Simulation summary

CaTiV(PO4)3 (space group Cc) by r2SCAN+U => B/G ratio 2.29, speed of sound (longitudinal) 8.41 km s⁻¹, transverse sound velocity 4.42 km s⁻¹, mean sound speed 4.94 km s⁻¹, Debye temperature T_D 629 K, minimum lattice thermal conductivity 1.8 W m⁻¹ K⁻¹
V2Ag2O7 (space group C2/m) by r2SCAN meta-GGA => B/G ratio 2.20, speed of sound (longitudinal) 4.18 km s⁻¹, transverse sound velocity 2.22 km s⁻¹, mean sound speed 2.48 km s⁻¹, Debye temperature T_D 302 K, minimum lattice thermal conductivity 0.80 W m⁻¹ K⁻¹
ZnWV2 (space group P4/mmm) by r2SCAN meta-GGA (remark: metallic, and in good metals electrons carry most of the heat) => B/G ratio 1.65, speed of sound (longitudinal) 5.46 km s⁻¹, transverse sound velocity 3.16 km s⁻¹, mean sound speed 3.51 km s⁻¹, Debye temperature T_D 431 K, minimum lattice thermal conductivity 1.1 W m⁻¹ K⁻¹
SrP15 (space group P-1) by r2SCAN+rVV10 (remark: metallic, and in good metals electrons carry most of the heat) => B/G ratio 1.70, speed of sound (longitudinal) 4.54 km s⁻¹, transverse sound velocity 2.60 km s⁻¹, mean sound speed 2.89 km s⁻¹, Debye temperature T_D 311 K, minimum lattice thermal conductivity 0.71 W m⁻¹ K⁻¹
Ni2LaCa3 (space group C2/m) by r2SCAN+rVV10 (remark: metallic, and in good metals electrons carry most of the heat) => B/G ratio 2.09, speed of sound (longitudinal) 3.55 km s⁻¹, transverse sound velocity 1.92 km s⁻¹, mean sound speed 2.14 km s⁻¹, Debye temperature T_D 208 K, minimum lattice thermal conductivity 0.44 W m⁻¹ K⁻¹
Co2ZnBaF8 (space group P-1) by r2SCAN+U => B/G ratio 2.24, speed of sound (longitudinal) 4.29 km s⁻¹, transverse sound velocity 2.27 km s⁻¹, mean sound speed 2.54 km s⁻¹, Debye temperature T_D 311 K, minimum lattice thermal conductivity 0.83 W m⁻¹ K⁻¹
AuSbOS (space group P21) by r2SCAN meta-GGA => B/G ratio 2.44, speed of sound (longitudinal) 1.94 km s⁻¹, transverse sound velocity 1.00 km s⁻¹, mean sound speed 1.12 km s⁻¹, Debye temperature T_D 115 K, minimum lattice thermal conductivity 0.26 W m⁻¹ K⁻¹
RuCaGe2 (space group P21/m) by r2SCAN meta-GGA (remark: metallic, and in good metals electrons carry most of the heat) => B/G ratio 2.79, speed of sound (longitudinal) 4.86 km s⁻¹, transverse sound velocity 2.39 km s⁻¹, mean sound speed 2.69 km s⁻¹, Debye temperature T_D 296 K, minimum lattice thermal conductivity 0.73 W m⁻¹ K⁻¹
NbCs2F6 (space group P-3m1) by r2SCAN meta-GGA => B/G ratio 2.17, speed of sound (longitudinal) 3.04 km s⁻¹, transverse sound velocity 1.62 km s⁻¹, mean sound speed 1.81 km s⁻¹, Debye temperature T_D 201 K, minimum lattice thermal conductivity 0.49 W m⁻¹ K⁻¹
CaGe2O5 (space group P-1) by r2SCAN meta-GGA => B/G ratio 2.09, speed of sound (longitudinal) 6.77 km s⁻¹, transverse sound velocity 3.66 km s⁻¹, mean sound speed 4.08 km s⁻¹, Debye temperature T_D 541 K, minimum lattice thermal conductivity 1.6 W m⁻¹ K⁻¹
AuPdO2 (space group C2/m) by r2SCAN meta-GGA => B/G ratio 3.68, speed of sound (longitudinal) 4.13 km s⁻¹, transverse sound velocity 1.84 km s⁻¹, mean sound speed 2.08 km s⁻¹, Debye temperature T_D 258 K, minimum lattice thermal conductivity 0.75 W m⁻¹ K⁻¹
Cu16Ca6N (space group Im-3m) by r2SCAN meta-GGA (remark: metallic, and in good metals electrons carry most of the heat) => B/G ratio 2.28, speed of sound (longitudinal) 4.87 km s⁻¹, transverse sound velocity 2.56 km s⁻¹, mean sound speed 2.86 km s⁻¹, Debye temperature T_D 342 K, minimum lattice thermal conductivity 0.89 W m⁻¹ K⁻¹
Zn4La3Sr (space group P4/mmm) by r2SCAN meta-GGA (remark: metallic, and in good metals electrons carry most of the heat) => B/G ratio 1.70, speed of sound (longitudinal) 3.65 km s⁻¹, transverse sound velocity 2.10 km s⁻¹, mean sound speed 2.33 km s⁻¹, Debye temperature T_D 231 K, minimum lattice thermal conductivity 0.48 W m⁻¹ K⁻¹
Ag4La3Si4 (space group Immm) by r2SCAN meta-GGA (remark: metallic, and in good metals electrons carry most of the heat) => B/G ratio 1.86, speed of sound (longitudinal) 4.76 km s⁻¹, transverse sound velocity 2.66 km s⁻¹, mean sound speed 2.96 km s⁻¹, Debye temperature T_D 315 K, minimum lattice thermal conductivity 0.71 W m⁻¹ K⁻¹
ZnCuZr (space group P-62m) by r2SCAN meta-GGA (remark: metallic, and in good metals electrons carry most of the heat) => B/G ratio 2.20, speed of sound (longitudinal) 5.25 km s⁻¹, transverse sound velocity 2.79 km s⁻¹, mean sound speed 3.12 km s⁻¹, Debye temperature T_D 368 K, minimum lattice thermal conductivity 0.95 W m⁻¹ K⁻¹
V3Cr2B6 (space group Cmmm) by r2SCAN meta-GGA (remark: metallic, and in good metals electrons carry most of the heat) => B/G ratio 1.25, speed of sound (longitudinal) 10.4 km s⁻¹, transverse sound velocity 6.46 km s⁻¹, mean sound speed 7.12 km s⁻¹, Debye temperature T_D 1046 K, minimum lattice thermal conductivity 3.2 W m⁻¹ K⁻¹
Bi3Ir (space group Im-3) by r2SCAN+rVV10 (remark: metallic, and in good metals electrons carry most of the heat) => B/G ratio 1.87, speed of sound (longitudinal) 3.58 km s⁻¹, transverse sound velocity 2.00 km s⁻¹, mean sound speed 2.22 km s⁻¹, Debye temperature T_D 217 K, minimum lattice thermal conductivity 0.45 W m⁻¹ K⁻¹
AlFeLa2 (space group Cm) by r2SCAN meta-GGA (remark: metallic, and in good metals electrons carry most of the heat) => B/G ratio 2.87, speed of sound (longitudinal) 2.80 km s⁻¹, transverse sound velocity 1.37 km s⁻¹, mean sound speed 1.54 km s⁻¹, Debye temperature T_D 151 K, minimum lattice thermal conductivity 0.33 W m⁻¹ K⁻¹
Ga2CuSc3 (space group P-3m1) by r2SCAN meta-GGA (remark: metallic, and in good metals electrons carry most of the heat) => B/G ratio 2.05, speed of sound (longitudinal) 5.35 km s⁻¹, transverse sound velocity 2.91 km s⁻¹, mean sound speed 3.25 km s⁻¹, Debye temperature T_D 368 K, minimum lattice thermal conductivity 0.90 W m⁻¹ K⁻¹
Zn11Ca (space group I41/amd) by r2SCAN meta-GGA (remark: metallic, and in good metals electrons carry most of the heat) => B/G ratio 1.57, speed of sound (longitudinal) 4.82 km s⁻¹, transverse sound velocity 2.83 km s⁻¹, mean sound speed 3.14 km s⁻¹, Debye temperature T_D 374 K, minimum lattice thermal conductivity 0.94 W m⁻¹ K⁻¹
BIBO (BiB3O6) by r2SCAN meta-GGA => B/G ratio 1.64, speed of sound (longitudinal) 4.38 km s⁻¹, transverse sound velocity 2.54 km s⁻¹, mean sound speed 2.81 km s⁻¹, Debye temperature T_D 373 K, minimum lattice thermal conductivity 1.0 W m⁻¹ K⁻¹
AlGa3Au4La2 (space group P-4m2) by r2SCAN meta-GGA (remark: metallic, and in good metals electrons carry most of the heat) => B/G ratio 2.82, speed of sound (longitudinal) 3.82 km s⁻¹, transverse sound velocity 1.87 km s⁻¹, mean sound speed 2.11 km s⁻¹, Debye temperature T_D 228 K, minimum lattice thermal conductivity 0.56 W m⁻¹ K⁻¹
IrRhY2Si4 (space group Amm2) by r2SCAN meta-GGA (remark: metallic, and in good metals electrons carry most of the heat) => B/G ratio 3.16, speed of sound (longitudinal) 5.34 km s⁻¹, transverse sound velocity 2.52 km s⁻¹, mean sound speed 2.84 km s⁻¹, Debye temperature T_D 324 K, minimum lattice thermal conductivity 0.85 W m⁻¹ K⁻¹
Pd4FeCr (space group P4/mmm) by r2SCAN meta-GGA (remark: metallic, and in good metals electrons carry most of the heat) => B/G ratio 2.54, speed of sound (longitudinal) 4.97 km s⁻¹, transverse sound velocity 2.52 km s⁻¹, mean sound speed 2.83 km s⁻¹, Debye temperature T_D 347 K, minimum lattice thermal conductivity 0.94 W m⁻¹ K⁻¹